{"compound": "rhombohedral In2O3", "system": "Pr substitutional on In", "method": "r²SCAN with HSE06 band edges", "ZPL position for electron capture by a center of charge +1 [eV]": 2.22, "Franck-Condon shift d_FC for capture of an electron by a center of charge +1 [eV]": 0.82, "mean energy of the phonons coupled to electron capture by a center of charge +1 [meV]": 54, "lower bound on the Huang–Rhys factor S for electron capture in charge state +1": 15.0, "classical nonradiative multiphonon (NMP) barrier for electron capture in charge state +1 [eV]": 0.60, "luminescence band maximum for radiative capture of an electron by the defect with charge +1 [eV]": 1.40}